Computed values

r2SCAN predicts that the (11-20) Ti2WMoC4 surface [No. 160] (film 4.6 angstroms in thickness) has a work function Φ of 4.31 eV.
r2SCAN gives the (011) TaMo3B2C2 surface [No. 38] (terminated by Mo over C, Mo and Mo) a work function Φ of 4.32 eV.
r2SCAN predicts that the (100) surface of Ti2MoSn [P4/mmm] (ending in half a plane of Ti over MoSn) has a work function Φ of 3.46 eV.
r2SCAN predicts that the (10-10) ZrMn2 surface [No. 194] has a work function Φ of 3.76 eV.